Computed values

With DFT-r2SCAN, we obtain for the (11-20) surface plane of calciotantite (CaTa$_{4}$O$_{11}$) (2 O termination above half a layer of O, 2 Ta, 2 O, Ta and 2 O) an occupied surface-state level above the bulk VBM of 0.82 eV and a mean in-plane tensile surface stress of 4.4 N/m.

With r²SCAN+rVV10, we obtain for the (100) surface of orthorhombic CsCaI3 (space group Pnma) (ending in 2 I over Cs) an occupied surface-state level above the bulk VBM of 0.37 eV and a mean in-plane tensile surface stress of 0.1 N/m.

Calculations on the (111) surface of ZnSeO4·H2O (space group C2/c) (ending in O over O) with DFT-r2SCAN yield an occupied surface-state level above the bulk VBM of 0.54 eV and a mean in-plane tensile surface stress of 1.0 N/m.

Calculations on the (010) Nb2 O11 Te3 surface (space group P2$_{1}$2$_{1}$2, no. 18) (O termination above Te) with DFT-r2SCAN yield an occupied surface-state level above the bulk VBM of 0.35 eV and a mean in-plane tensile surface stress of 0.6 N/m.

With r²SCAN+U, we obtain for the (0001) F6 Mn1 Sr1 surface (space group R-3, no. 148) (half a layer of Sr termination above 3 F) an occupied surface-state level above the bulk VBM of 0.57 eV, a surface LUMO depth below the bulk conduction band minimum of 0.15 eV and a mean in-plane tensile surface stress of -0.2 N/m.

With DFT-r2SCAN, we obtain for the (110) Al1 La1 O3 surface (space group Imma, no. 74) (half a layer of LaO$_{3}$ termination above Al) an occupied surface-state level above the bulk VBM of 0.31 eV and a mean in-plane tensile surface stress of 0.7 N/m.

With DFT-r2SCAN, we obtain for the (01-12) Ca1 F6 Pt1 surface (space group R-3, no. 148) (F termination above 2 F) an occupied surface-state level above the bulk VBM of 0.33 eV and a mean in-plane tensile surface stress of 0.3 N/m.

Calculations on the (131) Al2 S6 Si1 Sr1 surface (space group C2/c, no. 15) (S termination above Sr) with r²SCAN+rVV10 yield an occupied surface-state level above the bulk VBM of 0.63 eV and a mean in-plane tensile surface stress of 0.2 N/m.

Calculations on the (100) surface plane of mullite-type PbAlO(BO$_{3}$) (O (out of 3 O) termination above B, 2 O (out of 3 O) and O) with DFT-r2SCAN yield an occupied surface-state level above the bulk VBM of 0.53 eV and a mean in-plane tensile surface stress of -1.1 N/m.

With DFT-r2SCAN, we obtain for the (103) surface of La2Mn2O3Se2 (space group I4/mmm) (ending in half a plane of MnO over Se) an occupied surface-state level above the bulk VBM of 0.11 eV and a mean in-plane tensile surface stress of 2.0 N/m.

Calculations on the (100) La1 Mo1 O4 surface (space group Cmcm, no. 63) (La1 Mo1 O4 termination above La1 Mo1 O4) with r²SCAN+U yield an occupied surface-state level above the bulk VBM of 0.43 eV and a mean in-plane tensile surface stress of 1.2 N/m.

With DFT-r2SCAN, we obtain for the (11-20) surface of CaTiTeO6 (space group P312) (ending in 2 O over O) an occupied surface-state level above the bulk VBM of 0.38 eV and a mean in-plane tensile surface stress of 0.9 N/m.

With DFT-r2SCAN, we obtain for the (010) F4 Mg1 Sr1 surface (space group Cmcm, no. 63) (2 F termination above Sr) an occupied surface-state level above the bulk VBM of 0.71 eV and a mean in-plane tensile surface stress of 0.8 N/m.

Calculations on the (01-1) surface plane of pyroxmangite (MnSiO$_{3}$) (space group P-1, no. 2) (O (out of MnSiO$_{4}$) termination above Mn, O, MnSiO$_{3}$ (out of MnSiO$_{4}$), O, MnSi, MnO$_{2}$, 2 O, MnSi$_{2}$O$_{2}$, O, MnO$_{3}$ and MnSi$_{2}$) with r²SCAN+U yield an occupied surface-state level above the bulk VBM of 0.35 eV and a mean in-plane tensile surface stress of 1.3 N/m.

Calculations on the (001) surface of SbO(SO4) (space group P-1) (ending in half a plane of Sb over O) with DFT-r2SCAN yield an occupied surface-state level above the bulk VBM of 0.37 eV, a surface LUMO depth below the bulk conduction band minimum of 0.50 eV and a mean in-plane tensile surface stress of 1.6 N/m.

With DFT-r2SCAN, we obtain for the (01-12) K3 O8 V2 Y1 surface (space group P-3m1, no. 164) (O termination above KO) an occupied surface-state level above the bulk VBM of 0.45 eV and a mean in-plane tensile surface stress of 0.4 N/m.

Calculations on the (100) Ba1 Ge1 O5 Sn1 surface (space group C2/c, no. 15) (O termination above O and BaSnGeO) with DFT-r2SCAN yield an occupied surface-state level above the bulk VBM of 0.35 eV and a mean in-plane tensile surface stress of 1.6 N/m.

Calculations on the (101) Ni4 O5 Zn1 surface (space group C2/m, no. 12) (Ni4 O5 Zn1 termination above Ni4 O5 Zn1) with r²SCAN+U yield an occupied surface-state level above the bulk VBM of 0.11 eV, a surface LUMO depth below the bulk conduction band minimum of 0.33 eV and a mean in-plane tensile surface stress of 3.7 N/m.

Calculations on the (100) Cs$_{3}$SbS$_{4}$·H$_{2}$O surface (space group P2$_{1}$/c, no. 14) (S termination above Cs) with r²SCAN+rVV10 yield an occupied surface-state level above the bulk VBM of 0.23 eV and a mean in-plane tensile surface stress of 0.3 N/m.

With DFT-r2SCAN, we obtain for the (31-42) Cl12 Ni1 Sc7 surface (space group R-3, no. 148) (Sc termination above NiSc$_{5}$Cl$_{12}$) an occupied surface-state level above the bulk VBM of 0.14 eV and a mean in-plane tensile surface stress of 0.5 N/m.

With DFT-r2SCAN, we obtain for the (10-1) Gd2 O7 Si2 surface (space group P2$_{1}$/c, no. 14) (O termination above O, O and O) an occupied surface-state level above the bulk VBM of 0.47 eV and a mean in-plane tensile surface stress of 1.6 N/m.

With r²SCAN+U, we obtain for the (11-1) F1 O4 P1 V1 surface (space group C2/c, no. 15) (half a layer of O termination above P, half a layer of O and 2 O) an occupied surface-state level above the bulk VBM of 0.34 eV and a mean in-plane tensile surface stress of 0.6 N/m.

With r²SCAN+U, we obtain for the (10-2) Fe2 Na4 O5 surface (space group P2$_{1}$/c, no. 14) (O termination above Na$_{2}$FeO) an occupied surface-state level above the bulk VBM of 0.11 eV, a surface LUMO depth below the bulk conduction band minimum of 0.73 eV and a mean in-plane tensile surface stress of -0.1 N/m.

With DFT-r2SCAN, we obtain for the (71-1) Ga4 O8 Sn1 surface (space group C2/m, no. 12) (Ga4 O8 Sn1 termination above Ga4 O8 Sn1) an occupied surface-state level above the bulk VBM of 0.98 eV and a mean in-plane tensile surface stress of -0.8 N/m.